Computed values

Sc3Ge2 [P4/mbm, No. 127] by DFT-r2SCAN → formation energy -0.8 eV per atom
Ag2HfF6 [P-62m, No. 189], 300 K by DFT-r2SCAN → lattice thermal conductivity 1.8 W/(m K), isotopically pure lattice thermal conductivity 1.8 W/(m K), lattice thermal conductivity in 100 nm grains 1.7 W/(m K), lattice thermal diffusivity 0.62 mm²/s, isochoric heat capacity 2.92 MJ/(m³ K), heat capacity weighted anharmonic linewidth percent of frequency 6.9
fcc Pt (100) grown on orthorhombic RuP2 (101) by r2SCAN+rVV10 (remark: this method failed a lab check: work of separation) → work of separation 3.77 J/m²
antiperovskite Ti3InC [Pm-3m] by DFT-r2SCAN → formation energy -0.6 eV per atom
Ca2MnTaO6 [P2_1/c, No. 14] by r2SCAN+U → electrons per atom (filled shells, Mn 3d) 4.9, band centre from the valence band top (filled shells, Mn 3d) -4.23 eV, electrons per atom (filled shells, Ta 5d) 2.4, band centre from the valence band top (filled shells, Ta 5d) -5.07 eV, electrons per atom (filled shells, O 2p) 5.1, band centre from the valence band top (filled shells, O 2p) -3.62 eV
Cs2AgCuF6 [I4/mmm, No. 139] by DFT-r2SCAN → electron mass (in the ab plane) 1.1 m_e, electron mass (along c) 8.4 m_e
FeCoIr2Be2Si2 [P-4m2] by DFT-r2SCAN → plasma frequency 5.21 eV, rms Fermi velocity 8.16 ×10⁵ m/s, resistivity times mean free path 15.3 ×10⁻¹⁶ Ω m², lowest plasma frequency 5.09 eV, highest plasma frequency 5.27 eV, resistivity times mean free path along best axis 15.0 ×10⁻¹⁶ Ω m²
K2VBr4 [Cmmm] by r2SCAN+U+rVV10 → energy above hull 57 meV/atom, density 2.98 g/cm³
wurtzite gallium(III) antimonide(11-20) surface [P6_3mc, No. 186], top layer GaSb, then GaSb, from the bulk band edges by DFT-HSE06 → surface electron affinity 3.9 eV; vs experimental value: GaSb (zinc blende, F-43m): surface electron affinity 4.06 eV
C16H34Cu2N8O2PtS4 [P-1, No. 2] by r2SCAN+rVV10 → electrons per atom (filled shells, N 2p) 3.4, band centre from the valence band top (filled shells, N 2p) -4.61 eV, electrons per atom (filled shells, H 1s) 0.6, band centre from the valence band top (filled shells, H 1s) -5.89 eV, electrons per atom (filled shells, Cu 3d) 9.3, band centre from the valence band top (filled shells, Cu 3d) -2.25 eV
PtAs(10-10) surface [P6_3/mmc, No. 194], 10.1 Å slab by DFT-HSE06 → work function 4.9 eV
K4ZnW3O12 [P-1, No. 2] by DFT-r2SCAN → elastic constant (C44) 13.9 GPa, elastic constant (C55) 12.8 GPa, elastic constant (C66) 12.3 GPa, elastic constant (C14) 3.7 GPa, elastic constant (C15) 0.4 GPa, elastic constant (C16) -3.3 GPa